trigonal InGaP2 (space group #156); PBEsol+D3; unit-cell volume 91.09 Å³; number of formula units Z 1
Sr2MgH6 (space group P-3m1); GGA-PBEsol; unit-cell volume (Z = 1) 105.2 Å³; volume per atom 11.69 Å³
tetragonal Ni3Sr2Sb4 (space group #115); r2SCAN meta-GGA; unit-cell volume (Z = 1) 208.4 Å³; volume per atom 23.15 Å³
hexagonal ZnPdSm (space group #189); SevenNet-l3i5 (machine-learned potential) (remark: doubtful: it relaxed to a cell whose proportions differ from the given one's by over 8%); unit-cell volume 187.3 Å³; number of formula units Z 3
Ti2IrAg (space group P4/mmm); r2SCAN+D3(BJ)+SOC; unit-cell volume (Z = 1) 62.17 Å³
orthorhombic Sc3YBN5 (space group #44); r2SCAN meta-GGA; unit-cell volume 235.3 Å³; number of atoms in the cell 20
cubic AgTcZr2 (space group #225); GGA-PBE; unit-cell volume 303.7 Å³; number of formula units Z 4; volume per atom 18.98 Å³
orthorhombic Os2ReU2 (space group #63); r2SCAN meta-GGA; unit-cell volume (Z = 4) 347.0 Å³